Calculated properties

compound	space group	functional	remark	result
V3MoO6	R3	hybrid DFT (HSE06)	-	largest absolute integrated magnetization in any Mo atomic sphere 1.55 μB; largest absolute integrated magnetization in any V atomic sphere 1.53 μB
Ca2LaMn4AmO12	Pm	hybrid DFT (HSE06)	-	largest absolute integrated magnetization in any Am atomic sphere 5.42 μB; largest absolute integrated magnetization in any Mn atomic sphere 3.15 μB
CoTiWO6	P-31c	hybrid DFT (HSE06)	-	largest absolute integrated magnetization in any Co atomic sphere 2.67 μB
CdNpO2(TeO3)2	C2/m	hybrid DFT (HSE06)	-	largest absolute integrated magnetization in any Np atomic sphere 0.81 μB
dichromium pentoxide (Cr2O5)	P212121	hybrid DFT (HSE06)	-	largest absolute integrated magnetization in any Cr atomic sphere 1.91 μB; largest absolute integrated magnetization in any O atomic sphere 0.42 μB
Na5Co3F12	P-62m	hybrid DFT (HSE06)	-	largest absolute integrated magnetization in any Co atomic sphere 2.84 μB
Ba4RhTi3O12	P3m1	hybrid DFT (HSE06)	-	largest absolute integrated magnetization in any Rh atomic sphere 0.75 μB; largest absolute integrated magnetization in any O atomic sphere 0.14 μB
Ba2CeFeO6	Fm-3m	hybrid DFT (HSE06)	-	largest absolute integrated magnetization in any Fe atomic sphere 3.67 μB
CoSiO3	Pbca	hybrid DFT (HSE06)	-	largest absolute integrated magnetization in any Co atomic sphere 2.64 μB
Pb2Cu7(AsO4)6	P-1	hybrid DFT (HSE06)	-	largest absolute integrated magnetization in any Cu atomic sphere 0.78 μB
barium hexafluororhodate(IV) (BaRhF6)	R-3	hybrid DFT (HSE06)	-	largest absolute integrated magnetization in any Rh atomic sphere 0.62 μB
NiZrTeO6	P-31c	hybrid DFT (HSE06)	-	largest absolute integrated magnetization in any Ni atomic sphere 1.77 μB
BaFeCr2O8	P-1	hybrid DFT (HSE06)	-	largest absolute integrated magnetization in any Fe atomic sphere 3.46 μB
Na6SbF12	R-3	hybrid DFT (HSE06)	-	largest absolute integrated magnetization in any F atomic sphere 0.17 μB
Mn6VO12	R-3	hybrid DFT (HSE06)	-	largest absolute integrated magnetization in any Mn atomic sphere 3.30 μB; largest absolute integrated magnetization in any V atomic sphere 0.23 μB
Ce3NdY2N6	C2/m	hybrid DFT (HSE06)	4f moments left out	largest absolute integrated magnetization in any Ce atomic sphere 0.82 μB
NiIrAsO6	P-31c	hybrid DFT (HSE06)	-	largest absolute integrated magnetization in any Ni atomic sphere 1.72 μB; largest absolute integrated magnetization in any Ir atomic sphere 0.84 μB
KZnCrCl6	P-31c	hybrid DFT (HSE06)	-	largest absolute integrated magnetization in any Cr atomic sphere 2.77 μB
Rb2K3IrO6	C2/m	hybrid DFT (HSE06)	-	largest absolute integrated magnetization in any Ir atomic sphere 0.79 μB; largest absolute integrated magnetization in any O atomic sphere 0.23 μB
SrPaF6	Fm-3m	hybrid DFT (HSE06)	-	largest absolute integrated magnetization in any Pa atomic sphere 0.79 μB
Rb2LiCaF6	P4/mmm	hybrid DFT (HSE06)	-	largest absolute integrated magnetization in any F atomic sphere 0.38 μB
CuPdP2O7	C2/c	hybrid DFT (HSE06)	-	largest absolute integrated magnetization in any Cu atomic sphere 0.78 μB
KPt3O6	Cmmm	hybrid DFT (HSE06)	-	largest absolute integrated magnetization in any O atomic sphere 0.24 μB; largest absolute integrated magnetization in any Pt atomic sphere 0.12 μB
Ti4V2C3S3	C2/c	hybrid DFT (HSE06)	-	largest absolute integrated magnetization in any V atomic sphere 1.15 μB
Y(CO3)2	I-42d	hybrid DFT (HSE06)	-	largest absolute integrated magnetization in any O atomic sphere 0.14 μB
Fr4Ag3F10	I4/mmm	hybrid DFT (HSE06)	-	largest absolute integrated magnetization in any Ag atomic sphere 0.65 μB; largest absolute integrated magnetization in any F atomic sphere 0.13 μB
PbInTiBr6	P1	hybrid DFT (HSE06)	-	largest absolute integrated magnetization in any Ti atomic sphere 0.86 μB
Ca2NiAsO6	P21/m	hybrid DFT (HSE06)	-	largest absolute integrated magnetization in any Ni atomic sphere 1.08 μB; largest absolute integrated magnetization in any O atomic sphere 0.16 μB
Ba2AgP3	Fmmm	hybrid DFT (HSE06)	-	largest absolute integrated magnetization in any P atomic sphere 0.19 μB
AgZr(BO3)2	C2/c	hybrid DFT (HSE06)	-	largest absolute integrated magnetization in any Ag atomic sphere 0.48 μB
PdIrSe6	P-1	hybrid DFT (HSE06)	-	largest absolute integrated magnetization in any Se atomic sphere 0.20 μB
Tl2MnGeBr6	R-3	hybrid DFT (HSE06)	-	largest absolute integrated magnetization in any Mn atomic sphere 4.52 μB